DFT results

formula	space group	functional	result
C15H17F2NO2	P2_1, monoclinic	r2SCAN+rVV10 shifted to the HSE06 gap	refractive index at 589 nm (at 42° from c) 1.58; refractive index at 589 nm (along b) 1.79; refractive index at 589 nm (at 39° from a) 1.83
Li5NBr2	Immm, orthorhombic	r2SCAN shifted to the HSE06 gap	refractive index at 589 nm (along a) 1.90; refractive index at 589 nm (along b) 1.93; refractive index at 589 nm (along c) 1.90
BiCuP2Se6	R-3, rhombohedral	r2SCAN+rVV10 shifted to the HSE06 gap	refractive index at 589 nm (across c) 3.78; refractive index at 589 nm (along c) 3.08
RbLiZrS3	P21/m	r2SCAN shifted to the HSE06 gap	refractive index at 589 nm (at 20° from a) 2.28; refractive index at 589 nm (at 40° from c) 2.50; refractive index at 589 nm (along b) 2.62
Sr2SiSe4	Ama2, orthorhombic	r2SCAN+rVV10 shifted to the HSE06 gap	refractive index at 589 nm (along a) 2.40; refractive index at 589 nm (along b) 2.37; refractive index at 589 nm (along c) 2.42
NaAuBr4·2H2O	Pnma	r2SCAN+rVV10 shifted to the HSE06 gap	refractive index at 589 nm (along a) 2.85; refractive index at 589 nm (along b) 1.75; refractive index at 589 nm (along c) 2.73
GdScO2	R-3m, rhombohedral	r2SCAN shifted to the HSE06 gap	refractive index at 589 nm (across c) 1.89; refractive index at 589 nm (along c) 2.78
Na2NpN3	C2/m, monoclinic	r2SCAN shifted to the HSE06 gap	refractive index at 589 nm (nearly perpendicular to the ab plane) 2.46; refractive index at 589 nm (at 9° from a) 3.42; refractive index at 589 nm (along b) 3.68
PtTiS4	C2/m, monoclinic	r2SCAN+rVV10 shifted to the HSE06 gap	refractive index at 589 nm (along b) 2.13; refractive index at 589 nm (at 37° from a) 3.41; refractive index at 589 nm (at 12° from c) 4.05
Rb2Mg2HF5	P4/mmm	r2SCAN shifted to the HSE06 gap	refractive index at 589 nm (across c) 1.51; refractive index at 589 nm (along c) 1.52
Mn6O7F5	C2	r2SCAN+U shifted to the HSE06 gap	refractive index at 589 nm (at 24° from c) 2.14; refractive index at 589 nm (along b) 2.42; refractive index at 589 nm (at 50° from a) 2.50
RbTlRuBr6	P312, trigonal	r2SCAN+rVV10 shifted to the HSE06 gap	refractive index at 589 nm (across c) 0.27; refractive index at 589 nm (along c) 2.06
CeAcTaN4	Cmcm, orthorhombic	r2SCAN shifted to the HSE06 gap	refractive index at 589 nm (along a) 3.53; refractive index at 589 nm (along b) 4.09; refractive index at 589 nm (along c) 3.41
NaRhP2O7	P2_1, monoclinic	r2SCAN shifted to the HSE06 gap	refractive index at 589 nm (at 50° from c) 1.77; refractive index at 589 nm (along b) 1.84; refractive index at 589 nm (at 33° from a) 1.86
Na4SrSi2Te6	C2, monoclinic	r2SCAN+rVV10 shifted to the HSE06 gap	refractive index at 589 nm (perpendicular to the ab plane) 2.48; refractive index at 589 nm (along a) 2.69; refractive index at 589 nm (along b) 2.70
DyHoCF2	P3m1, trigonal	r2SCAN shifted to the HSE06 gap	refractive index at 589 nm (across c) 3.52; refractive index at 589 nm (along c) 2.52